Within r2SCAN, tetragonal Li₂GdHoF₈ in I4̄, No. 82 is found to have an energy separation to the next conduction band of the same spin of 0.00 eV, an opposite-spin CB edge relative to the overall CB minimum of 1.78 eV, a m_h of 22 m_e, a hole DOS mass m_dh of 16 m_e, a VB effective density of states at room temperature of 1.5e+21 cm⁻³ and a ΔE to next VB (same spin) of 0.04 eV.

Within r2SCAN, Gd(HF)(BF4)2F in P21/m is found to have an energy separation to the next conduction band of the same spin of 0.01 eV, a m_h of 7.0 m_e, a hole DOS mass m_dh of 9.7 m_e, a VB effective density of states at room temperature of 7.6e+20 cm⁻³ and a ΔE to next VB (same spin) of 0.04 eV.